tetragonal Ti2SiC (space group P4/mmm) by DFT-r2SCAN => density 4.244 g/cm³, mean distance to the nearest neighbour 2.362 Å, mean distance from C to its 6 nearest neighbours 2.369 Å, mean distance from Si to its 6 nearest neighbours 2.369 Å
monoclinic PtSnS4 (space group C2/m), p-type conduction by r2SCAN + spin-orbit coupling => highest power factor over relaxation time (300 K) 11 ×10¹⁰ W/(m K² s), highest power factor over relaxation time (600 K) 23 ×10¹⁰ W/(m K² s), highest power factor over relaxation time (900 K) 35 ×10¹⁰ W/(m K² s)